* face-centered cubic Ag(100) deposited on orthorhombic Sr3Sn2O7(100): r²SCAN+rVV10 with HSE06 band edges (remark: this method failed a lab check: a barrier's change between two metals on one substrate) electron barrier 1.10 eV, hole barrier 3.03 eV
* FeSi-type GeRu, Cl at the Ge position, Cl doping level: 6.25%: DFT (PBEsol) (remark: doubtful) net spin moment of the cell 0.351 μB, largest spin moment on one atom 0.037 μB
* OV [P-6m2]: r²SCAN+U net moment 0.0 μB per atom
* GaO3Sb [Cc]: DFT (r2SCAN) mean electron mass 0.61 electron masses
* BeP2Sn [I-42d]: DFT (r2SCAN) specific heat at 300 K 0.433 J/(g K)
* NiSnTh [F-43m]: hybrid DFT (HSE06) theoretical least direct gap 0.62 eV, theoretical band gap with spin-orbit coupling 0.20 eV, theoretical least direct gap with spin-orbit coupling 0.27 eV
* A-La2O3, defect pair of N at the O position and Ge at the La position: hybrid DFT (HSE06) (remark: some electrons of Ge_La–N_O(-4) may be the host's own) metastable transition level above valence band (-3/-4) 4.40 eV, metastable transition level below conduction band (-3/-4) 0.91 eV
* CsGaSe3 [P2_1/c], Ga vacancy: hybrid DFT (HSE06) transition level above valence band (+1/-1) 1.03 eV, transition level below conduction band (+1/-1) 1.70 eV